DFT results

SrPb2Bi2 (space group No. 164) by r²SCAN -> magnetic moment per formula unit 0.00 μB
LiNiIrO4 (space group No. 1) by PBE+U -> magnetic moment per formula unit 0.02 μB